DFT results

wollastonite (monocalcium silicate) (space group P-1) was studied in r²SCAN, where its formation enthalpy equals -3.3 eV/atom. Measurements on CaSiO3 (P-1) find a formation enthalpy of -378.6 kcal/mol, or -3.284 eV/atom (β (wollastonite), 298 K).
KNbTe2 (space group P2_1/m) was studied in r²SCAN+rVV10, where its formation enthalpy equals -0.8 eV/atom.
CsAg3HfS4 (space group P-43m) was studied in r²SCAN+rVV10, where its formation enthalpy equals -0.9 eV/atom.
NbVO5 (space group C2) was studied in r²SCAN+U, where its formation enthalpy equals -2.6 eV/atom.